niobium arsenide (space group I41md)
functional: HSE06+SOC
undoped conductivity over relaxation time (300 K): 16 ×10¹⁸ per Ω m s
undoped conductivity over relaxation time (600 K): 31 ×10¹⁸ per Ω m s
undoped conductivity over relaxation time (900 K): 46 ×10¹⁸ per Ω m s